Computed values

Ta2O5 (space group Cm), interstitial Ta by r2SCAN with HSE06 band edges (remark: further charges may be stable) → zero phonon line (hole capture at charge +3) 3.62 eV, relaxation energy (hole capture at charge +3) 0.81 eV, mean phonon energy (hole capture at charge +3) 56 meV, lower bound on the Huang Rhys factor (hole capture at charge +3) 14.4, classical barrier to nonradiative capture (hole capture at charge +3) 2.45 eV, emission peak if radiative (hole capture at charge +3) 2.82 eV
Cu1 Pr1 Sn1 (space group P6_3/mmc), electrons as charge carriers by HSE06 → Seebeck coefficient at 900 K (doping 1e+18 per cm³) -21 μV/K, Seebeck coefficient at 900 K (doping 1e+19 per cm³) -21 μV/K, Seebeck coefficient at 900 K (doping 1e+20 per cm³) -22 μV/K, Seebeck coefficient at 900 K (doping 1e+21 per cm³) -25 μV/K